Within r2SCAN+U, CuMnVO4 (Cmcm) is found to have an integrated intensity of the strongest infrared band of 1398 km/mol per formula unit, a summed intensity of all IR-active modes per unit volume of 60.56 km/mol per Å³, a fraction of the total IR intensity in the strongest line of 28 % and a maximum zone-center phonon frequency without the nonanalytic correction of 832 cm⁻¹.